rhombohedral ordered CdS0.6Se0.4 [R3m, no. 160], -1% biaxial strain parallel to (0001) / PET-OMAD-S+D3(BJ) (machine-learned potential) (remark: without LO-TO splitting) / top zone-centre optical mode 306 cm-1
AlB2-type ScB2, at a pressure of 1.5 GPa / DFT-PBE (remark: without LO-TO splitting) / top zone-centre optical mode 758 cm-1
cubic Li2AuGa [F-43m, no. 216] / DFT-PBEsol (remark: without LO-TO splitting) / top zone-centre optical mode 402 cm-1
tetragonal ZrAlC2 [P4/mmm, no. 123] / DFT-PBE (remark: without LO-TO splitting) / top zone-centre optical mode 639 cm-1
RbGeBr3 [R3m] / r²SCAN+rVV10 (remark: without LO-TO splitting) / top zone-centre optical mode 146 cm-1
tetragonal AcOBr [P4/nmm, no. 129] / r²SCAN+rVV10 (remark: without LO-TO splitting) / top zone-centre optical mode 432 cm-1
tetragonal SrAl4 [I4/mmm, no. 139] / DFT-PBEsol (remark: without LO-TO splitting) / top zone-centre optical mode 374 cm-1
fluorite-type AuGa2 / DFT-PBEsol (remark: without LO-TO splitting) / top zone-centre optical mode 150 cm-1